| crystal | space group | theory | result | measured |
|---|---|---|---|---|
| ordered GaSb0.125As0.875 | #216 | r²SCAN | energy above hull 18 meV/atom; cohesive energy 3.24 eV/atom; density 5.32 g/cm³; formation energy with spin-orbit coupling -0.408 eV/atom | - |
| RbRe3Cl10 | #12 | r2SCAN+rVV10 | energy above hull 17 meV/atom; cohesive energy 3.84 eV/atom; density 4.71 g/cm³; formation energy with spin-orbit coupling -1.119 eV/atom | - |
| Ca2LaPaS6 | #146 | r2SCAN+rVV10 | energy above hull 93 meV/atom; cohesive energy 5.58 eV/atom; density 3.99 g/cm³; formation energy with spin-orbit coupling -2.194 eV/atom | - |
| yttrium pyrogermanate (Y2Ge2O7) | #2 | r²SCAN | energy above hull 30 meV/atom; cohesive energy 6.09 eV/atom; density 5.12 g/cm³ | - |
| Cs2TcI2Br4 | #139 | r2SCAN+rVV10 | energy above hull 7 meV/atom; cohesive energy 3.13 eV/atom; density 4.80 g/cm³; formation energy with spin-orbit coupling -1.232 eV/atom | - |
| KCu2VBr8 | #2 | r2SCAN+rVV10 | energy above hull 64 meV/atom; cohesive energy 3.03 eV/atom; density 4.22 g/cm³ | - |
| Cu2Al2Se3S | #5 | r²SCAN | energy above hull 4 meV/atom; cohesive energy 3.99 eV/atom; density 4.50 g/cm³ | - |
| Cs3Rh2O4 | #63 | r²SCAN | energy above hull 5 meV/atom; cohesive energy 3.89 eV/atom; density 5.76 g/cm³ | - |
| Na3TlPu2Se6 | C2/m | r2SCAN+rVV10 | energy above hull 25 meV/atom; cohesive energy 3.84 eV/atom; density 6.41 g/cm³; formation energy with spin-orbit coupling -1.393 eV/atom | - |
| Sr3B6O11(OH)2 | #2 | r²SCAN | energy above hull 0.0 meV/atom; cohesive energy 6.21 eV/atom; density 3.57 g/cm³ | - |
| Sr2Cu | #12 | r²SCAN | energy above hull 53 meV/atom; cohesive energy 2.49 eV/atom; density 3.51 g/cm³ | - |
| Rb2Pu3AsO12 | #2 | r2SCAN+U | energy above hull 137 meV/atom; density 6.23 g/cm³ | - |
| BaTiO3 | Amm2 | r²SCAN | energy above hull 0.0 meV/atom; cohesive energy 6.46 eV/atom; density 5.95 g/cm³ | BaTiO3 (P4mm): density = 6.017 g/cm³ (theoretical (fully dense) density) |
| Cs10Po4S | #87 | r2SCAN+rVV10 | energy above hull 34 meV/atom; cohesive energy 2.51 eV/atom; density 4.23 g/cm³; formation energy with spin-orbit coupling -1.083 eV/atom | - |
| CuMg30FeO32 | #123 | r2SCAN+U | energy above hull 20 meV/atom; density 3.78 g/cm³ | - |
| C19H14Cl3N2ORh | #2 | r2SCAN+rVV10 | energy above hull 259 meV/atom; cohesive energy 5.13 eV/atom; density 1.87 g/cm³ | - |